With r2SCAN+U, we obtain for LaO$_{6}$PuRb$_{2}$ (Fm$\bar{3}$m, cubic) a ΔE$_{hull}$ of 2 meV per atom and a D$_{calc}$ of 6.31 g/cm^3. With r2SCAN, we obtain for Ba$_{2}$H$_{4}$Ni (C2/c, monoclinic) a ΔE$_{hull}$ of 39 meV per atom, a cohesive energy of 3.09 eV per atom and a D$_{calc}$ of 4.52 g/cm^3. Calculations on Br$_{4}$NpO (I4/m, tetragonal) with r2SCAN+rVV10 yield a ΔE$_{hull}$ of 60 meV per atom, a cohesive energy of 3.81 eV per atom, a D$_{calc}$ of 5.33 g/cm^3 and a ΔH$_{f}$ (incl. SOC) of -1.575 eV per atom. Calculations on SrCu3Hf4O12 (Im-3) with r2SCAN+U yield a ΔE$_{hull}$ of 40 meV per atom, a D$_{calc}$ of 8.41 g/cm^3 and a ΔH$_{f}$ (incl. SOC) of -2.892 eV per atom. With r2SCAN+rVV10, we obtain for K$_{3}$PuS$_{8}$Y$_{3}$ (R$\bar{3}$m, rhombohedral) a ΔE$_{hull}$ of 24 meV per atom, a cohesive energy of 5.05 eV per atom, a D$_{calc}$ of 3.60 g/cm^3 and a ΔH$_{f}$ (incl. SOC) of -2.112 eV per atom. With r2SCAN+rVV10, we obtain for Br$_{6}$RhTl (C2/m, monoclinic) a ΔE$_{hull}$ of 68 meV per atom, a cohesive energy of 2.64 eV per atom, a D$_{calc}$ of 4.93 g/cm^3 and a ΔH$_{f}$ (incl. SOC) of -0.491 eV per atom. With r2SCAN, we obtain for H$_{8}$IrLi$_{2}$Pr (P$\bar{3}$m1, trigonal) (remark: 4f levels left out) a ΔE$_{hull}$ of 14 meV per atom, a D$_{calc}$ of 5.37 g/cm^3 and a ΔH$_{f}$ (incl. SOC) of -0.544 eV per atom. With r2SCAN+rVV10, we obtain for K$_{4}$Se$_{2}$SnTe$_{2}$ (Pnma, orthorhombic) a ΔE$_{hull}$ of 0.0 meV per atom, a cohesive energy of 3.07 eV per atom, a D$_{calc}$ of 3.46 g/cm^3 and a ΔH$_{f}$ (incl. SOC) of -1.117 eV per atom. Calculations on AlAmTeO6 (P-31c) with r2SCAN yield a ΔE$_{hull}$ of 0.0 meV per atom, a cohesive energy of 5.20 eV per atom, a D$_{calc}$ of 7.27 g/cm^3 and a ΔH$_{f}$ (incl. SOC) of -2.404 eV per atom. Calculations on AsBa$_{3}$P (P2$_{1}$/c, monoclinic) with r2SCAN+rVV10 yield a ΔE$_{hull}$ of 45 meV per atom, a cohesive energy of 3.92 eV per atom and a D$_{calc}$ of 4.63 g/cm^3. Calculations on Na4EuSi2Se6 (C2) with r2SCAN+rVV10 yield a ΔE$_{hull}$ of 0.0 meV per atom, a cohesive energy of 3.78 eV per atom and a D$_{calc}$ of 4.01 g/cm^3. In experiments on Na4EuSi2Se6 (monoclinic), the density is 3.908 g/cm³ (single crystal, calculated from X-ray cell). Calculations on NaBaScCl6 (P-31c) with r2SCAN+rVV10 yield a ΔE$_{hull}$ of 38 meV per atom, a cohesive energy of 4.28 eV per atom and a D$_{calc}$ of 2.67 g/cm^3. Calculations on Ba$_{3}$O$_{9}$PaV$_{2}$ (Cm, monoclinic) with r2SCAN+U yield a ΔE$_{hull}$ of 20 meV per atom, a D$_{calc}$ of 7.04 g/cm^3 and a ΔH$_{f}$ (incl. SOC) of -3.230 eV per atom. Calculations on Ca3Cr2Si3O12 (Ia-3d) with r2SCAN+U yield a ΔE$_{hull}$ of 0.0 meV per atom and a D$_{calc}$ of 3.84 g/cm^3. When it is measured, the density is 3.859 g/cm³ (garnet, X-ray cell). Calculations on SrIn2SnCl6 (R3) with r2SCAN+rVV10 yield a ΔE$_{hull}$ of 88 meV per atom, a cohesive energy of 3.44 eV per atom, a D$_{calc}$ of 3.69 g/cm^3 and a ΔH$_{f}$ (incl. SOC) of -1.575 eV per atom. Calculations on CeClF$_{3}$ (C2/m, monoclinic) with r2SCAN yield a ΔE$_{hull}$ of 56 meV per atom, a cohesive energy of 5.08 eV per atom and a D$_{calc}$ of 4.37 g/cm^3. With r2SCAN, we obtain for BeF$_{6}$HgRb (C2, monoclinic) a ΔE$_{hull}$ of 49 meV per atom, a cohesive energy of 3.55 eV per atom, a D$_{calc}$ of 4.66 g/cm^3 and a ΔH$_{f}$ (incl. SOC) of -2.409 eV per atom. With r2SCAN+rVV10, we obtain for RbAu4TlP2 (I-4) a ΔE$_{hull}$ of 107 meV per atom, a cohesive energy of 3.35 eV per atom, a D$_{calc}$ of 8.30 g/cm^3 and a ΔH$_{f}$ (incl. SOC) of -0.142 eV per atom. With r2SCAN+U, we obtain for F$_{6}$Fr$_{2}$NaV (C2/m, monoclinic) a ΔE$_{hull}$ of 0.0 meV per atom, a D$_{calc}$ of 5.86 g/cm^3 and a ΔH$_{f}$ (incl. SOC) of -3.141 eV per atom. Calculations on Na2Ca3PbO6 (C2/m) with r2SCAN yield a ΔE$_{hull}$ of 25 meV per atom, a cohesive energy of 4.69 eV per atom, a D$_{calc}$ of 4.89 g/cm^3 and a ΔH$_{f}$ (incl. SOC) of -2.311 eV per atom. Calculations on Sn6Br5Cl7 (Amm2) with r2SCAN+rVV10 yield a ΔE$_{hull}$ of 84 meV per atom, a cohesive energy of 3.06 eV per atom, a D$_{calc}$ of 3.79 g/cm^3 and a ΔH$_{f}$ (incl. SOC) of -0.973 eV per atom. With r2SCAN, we obtain for CsNbO$_{8}$V$_{2}$ (P2$_{1}$/m, monoclinic) a ΔE$_{hull}$ of 0.0 meV per atom, a cohesive energy of 5.94 eV per atom and a D$_{calc}$ of 3.68 g/cm^3. Calculations on BrO$_{2}$SbSr (Cmcm, orthorhombic) with r2SCAN yield a ΔE$_{hull}$ of 0.0 meV per atom, a cohesive energy of 4.48 eV per atom, a D$_{calc}$ of 5.31 g/cm^3 and a ΔH$_{f}$ (incl. SOC) of -2.196 eV per atom. With r2SCAN, we obtain for K$_{2}$NpO$_{6}$Tb (Fm$\bar{3}$m, cubic) (remark: 4f levels left out) a ΔE$_{hull}$ of 14 meV per atom and a D$_{calc}$ of 6.07 g/cm^3.